Formula  Symmetry  Method  Reflectance (450 nm) [%]  Reflectance (550 nm) [%]  Reflectance (633 nm) [%]  Reflectance (650 nm) [%]
Co3Ge2  P-6m2  r2SCAN meta-GGA  48  51  52  53
K2Cu2IrO6  R-3m  r2SCAN+U  37  34  43  45
Sc4SiC2S  P-6m2  r2SCAN meta-GGA  37  46  46  46
NbW5Mo4  P4/mmm  r2SCAN meta-GGA  55  56  59  59